First-principles data

formula & symmetry & method & result \\
\hline
YGaN2 & P3m1 & DFT-r2SCAN & unit cell volume 59.39 Å³; number of formula units Z 1; volume per atom 14.85 Å³ \\
Ti4Al3 & P6/mmm & DFT-PBEsol & unit cell volume 111.3 Å³; number of atoms in the cell 7 \\
In2SbBi & P4mm & PBE+D3(BJ) & unit cell volume (12 atoms) 341.5 Å³ \\
Cu2Ge3O8 & C2/m & DFT-r2SCAN & unit cell volume 267.8 Å³; number of atoms in the cell 26 \\
GeHf5N8 & Pm & PET-OMat-S+D3(BJ) (machine-learned potential) & unit cell volume (Z = 1) 212.5 Å³ \\
Nb2VMo & P4/mmm & DFT-PBEsol & unit cell volume 63.15 Å³; number of atoms in the cell 4 \\
LuSBr & P21/c & DFT-r2SCAN & unit cell volume 295.9 Å³; number of atoms in the cell 12; volume per atom 24.66 Å³ \\
Co9ZnGa2 & P4/mmm & PET-OMat-S (machine-learned potential) & unit cell volume (Z = 1) 139.1 Å³ \\
Ca2WO5 & C2 & DFT-r2SCAN & unit cell volume (16 atoms) 240.4 Å³; volume per atom 15.03 Å³ \\
CuAu-ordered GaAlN2 & - & PET-OMat-S (machine-learned potential) & unit cell volume 44.76 Å³; number of atoms in the cell 4; volume per atom 11.19 Å³ \\
IrRhIn2 & P4/mmm & PET-OMAD-S (machine-learned potential) & unit cell volume 65.60 Å³; number of atoms in the cell 4; volume per atom 16.40 Å³ \\
NaMg14V & P-6m2 & MACE-MPA-0 (machine-learned potential) & unit cell volume 364.9 Å³; number of formula units Z 1 \\